Simulation summary

Q: What does r²SCAN shifted to the HSE06 gap give for K$_3$AmF$_8$ [I4/mmm]?
A: The calculated absorption threshold measured from the band-gap energy is 0.72 eV, the direct-transition absorption onset at α = 10 × 10⁴ cm⁻¹ is 3.45 eV, the linear absorption coefficient (direct transitions, 589 nm) is 0.00 per μm and the theoretical maximum power conversion efficiency of a 0.5 μm thick solar cell from direct absorption is 3.1 %.

Q: What does r²SCAN+U+rVV10 shifted to the HSE06 gap give for HgTi$_2$Br$_6$ [C2/m]?
A: The calculated absorption threshold measured from the band-gap energy is 0.30 eV, the direct-transition absorption onset at α = 10 × 10⁴ cm⁻¹ is 3.36 eV, the linear absorption coefficient (direct transitions, 589 nm) is 0.30 per μm and the theoretical maximum power conversion efficiency of a 0.5 μm thick solar cell from direct absorption is 17.0 %.

Q: What does r²SCAN shifted to the HSE06 gap give for GaCr$_3$S$_5$ [P1]?
A: The calculated absorption threshold measured from the band-gap energy is 0.30 eV, the direct-transition absorption onset at α = 10 × 10⁴ cm⁻¹ is 2.43 eV, the linear absorption coefficient (direct transitions, 589 nm) is 2.1 per μm and the theoretical maximum power conversion efficiency of a 0.5 μm thick solar cell from direct absorption is 19.4 %.

Task: estimate the r²SCAN+rVV10 shifted to the HSE06 gap result for Li$_2$InAlTe$_4$ [I$\bar{4}$].
Answer: calculated absorption threshold measured from the band-gap energy 0.24 eV, direct-transition absorption onset at α = 10 × 10⁴ cm⁻¹ 3.04 eV, linear absorption coefficient (direct transitions, 589 nm) 0.00 per μm and theoretical maximum power conversion efficiency of a 0.5 μm thick solar cell from direct absorption 6.6 %